Mo<sub>3</sub>SnSiN<sub>5</sub> [P-3] by r2SCAN+rVV10 → energy of formation -0.72 eV/atom
mercury tin selenide HgSnSe [P3m1] by r2SCAN+rVV10 → nearest neighbours (Sn–Se) 2.83 Å, nearest neighbours (Hg–Sn) 3.08 Å
Mn<sub>2</sub>La<sub>2</sub>Si<sub>2</sub>C [C2/m] by r2SCAN meta-GGA → plasma frequency 1.62 eV, rms Fermi velocity 2.03 ×10⁵ m/s, resistivity times mean free path 41.2 ×10⁻¹⁶ Ω m², lowest plasma frequency 1.56 eV, highest plasma frequency 1.71 eV, resistivity times mean free path along best axis 36.1 ×10⁻¹⁶ Ω m²
hafnium manganese germanide HfMn<sub>4</sub>Ge<sub>6</sub> [Fmm2] by r2SCAN meta-GGA → states at the Fermi level per eV per atom of its element (Hf 5d) 0.65, states at the Fermi level per eV per atom of its element (Mn 3d) 0.90, states at the Fermi level per eV per atom of its element (Ge 4s) 0.029, states at the Fermi level per eV per atom of its element (Ge 4p) 0.26
barium hafnium titanium oxide Ba<sub>2</sub>HfTiO<sub>6</sub> [P4mm], (1 0 2) surface plane by r2SCAN meta-GGA → surface energy 1.31 J/m2
Zr3SnO8 [I-42m] by G0W0 with spin-orbit coupling → theoretical band gap 5.78 eV
iron tin germanide Fe<sub>3</sub>SnGe [R-3m] by r2SCAN meta-GGA → permittivity at 633 nm (ε1) -3.6, permittivity at 633 nm (ε2) 21
Co-Ni-Pt compound Co<sub>2</sub>Ni<sub>8</sub>Pt [C2/m] by r2SCAN meta-GGA → states at Fermi level with spin-orbit coupling 0.99 per eV per atom, cohesive energy with spin-orbit coupling 4.66 eV/atom
Ba2SnTe3 [C2/m], temperature: 600, bands: hse06, carriers: electrons, doping: 19 by phonons at Γ and the response to a field (r2SCAN+rVV10) → static permittivity, as AMSET was given it 31.4, polar phonon's effective energy 15 meV
rubidium sodium copper fluoride Rb<sub>3</sub>NaCu<sub>2</sub>F<sub>9</sub> [P-3m1] by r2SCAN meta-GGA → mean electron mass 24.00 m_e
ordered Sr<sub>0.5</sub>Ca<sub>0.5</sub>S<sub>2</sub> [C2/m] by DFT (PBEsol) → elastic Debye temperature 234.0 K
CdSiP2 [I-42d], temperature: 300 by HSE06 hybrid DFT → lattice thermal conductivity in its best direction at 300 K by the Boltzmann equation in HSE06 14.27 W/(m K), mean lattice thermal conductivity with one isotope of each element at 300 K by the Boltzmann equation in HSE06 14.13 W/(m K), share of the heat-carrying phonons' scattering that is by four-phonon collisions at 300 K by the Boltzmann equation in HSE06 10.5 %, free path beyond which half of the heat is carried at 300 K by the Boltzmann equation in HSE06 427.4 nm, lattice thermal conductivity along a at 300 K by the Boltzmann equation in HSE06 14.27 W/(m K), lattice thermal conductivity along b at 300 K by the Boltzmann equation in HSE06 14.27 W/(m K); vs experiment: thermal conductivity 13.6 W/(m K) (chalcopyrite, single crystal)
PbSi5CGe5 [P3m1] by PET-OMAD-S (machine-learned potential) (remark: doubtful: it relaxed to a cell whose proportions differ from the given one's by over 8%) → volume 20.6 Å³/atom
Sc<sub>2</sub>Te<sub>3</sub> (scandium sesquitelluride) [P2<sub>1</sub>/m], (0 1 0) surface plane, 8.1 Å thick film by r2SCAN meta-GGA → surface electron affinity 4.38 eV
copper niobium oxide CuNbO<sub>3</sub> [P-1], (0 1 0) surface plane, 18.0 Å thick film by DFT (PBEsol) → surface ionization energy 5.45 eV
strontium yttrium iron oxide Sr<sub>2</sub>YFe<sub>3</sub>O<sub>9</sub> [P-3m1] by PBEsol+DMFT → theoretical band gap 0.00 eV